Simulation summary

Formula & Symmetry & System & Method & Remark & Result \\
\hline
AgCuPd₄La₄ & #51 & SL with (m, n) = (2, 2) & r²SCAN & - & formation enthalpy -0.66 eV atom⁻¹ \\
Ba3AlO & Pm-3m & - & r2SCAN+rVV10 & - & unscreened plasma frequency 2.81 eV; root-mean-square Fermi velocity 3.80 ×10⁵ m/s; ρ0 × λ 25.4 ×10⁻¹⁶ Ω m²; transport spin polarisation -52 % \\
AgZrY₂ & #123 & - & r²SCAN & - & unscreened plasma energy of the conduction electrons 3.38 eV; minimum Drude plasma frequency over polarization directions 3.27 eV; lowest plasmon frequency 12.42 eV; localised surface plasmon Q factor (−ε1/ε2) for 633 nm light 0.34; solar absorptance αs (opaque) 39 %; luminous transmittance of a 10 nm thick film 28 % \\
AlIn₂F₉ & #150 & electron carriers & HSE06+SOC & - & S (600 K, doping 1e+18 cm⁻³) -498 μV K⁻¹; S (600 K, doping 1e+19 cm⁻³) -302 μV K⁻¹; S (600 K, doping 1e+20 cm⁻³) -127 μV K⁻¹ \\
Pu₃ScK₄S₈ & #166 & - & r2SCAN+rVV10 & - & energy separation to the next valence band of the same spin 0.00 eV; absolute VBM↑–VBM↓ separation 1.80 eV \\
amorphous Sn56Al31Mg13 oxide & - & - & r2SCAN+rVV10 & a learned potential made the glass & mass density ρm 5.384 g/cm³; Young's modulus of elasticity 133.768 GPa; average cation coordination 5.369; average distance between bonded atoms 1.989 Å; formation energy per atom (E_form) -2.278 eV atom⁻¹ \\
Au₄Pt₄Zr & #139 & - & EAM (force field) & - & softest optical mode frequency at q = 0 (negative if unstable) 39.16 cm^-1 \\
Al₄ZrTa & #216 & - & SCAN & - & electronic DOS in a window of about ±0.2 eV centered on the Fermi energy 0.417 states/eV per atom \\
Mn₃Cr₂TiP₆O₂₄ & #1 & - & r2SCAN+U & - & shear modulus G 50.8 GPa; Young's modulus of elasticity 136 GPa; Poisson's ratio ν 0.34; mass per unit volume 3.46 g/cm³; bulk modulus under hydrostatic loading 135 GPa; A^U 0.25 \\
Cr₂Be₁₅O₁₈ & #162 & - & r2SCAN+U & - & shear modulus G 149 GPa; Young's modulus of elasticity 363 GPa \\
C14H12CdN8S2 & P-1 & - & HSE & - & theoretical energy band gap of an isolated layer 2.95 eV \\
Y₀.₇₅La₀.₂₅NbO₄ & #15 & chemically disordered alloy & HSE & - & theoretical band gap in the presence of spin-orbit coupling 5.26 eV; theoretical Eg (direct) 5.37 eV; theoretical bowing constant of the band gap 0.10 eV \\